Formula  Symmetry  Functional  Calculated band gap of the surface at the semilocal level [eV]
SrZrSe3 (strontium zirconium selenide)  Pnma  a search for surface states (r2SCAN+rVV10)  0.40